At the HSE06 level, rhombohedral Cr7Lu2N9 in No. 148 shows a Young's modulus in HSE06 of 448 GPa, a shear modulus of 187.3 GPa and a bulk modulus in HSE06 of 246 GPa.